First-principles data

With r²SCAN, we obtain for amorphous Si0.61Y0.39O1.805 (remark: a learned potential made the glass) a formation energy of -3.246 eV/atom.